DFT results

DFT-r2SCAN predicts that PrCo₂In [Pmma, orthorhombic] has an ωp of 2.90 eV, a Fermi-surface rms average of vF of 3.63 ×10⁵ m/s, a ρ0λ product of 23.8 ×10⁻¹⁶ Ω m², a minimum plasma energy ħω_p of 2.35 eV, a maximum Drude plasma frequency of 3.65 eV and a resistivity scaling figure of merit ρλ for the best axis of 16.1 ×10⁻¹⁶ Ω m².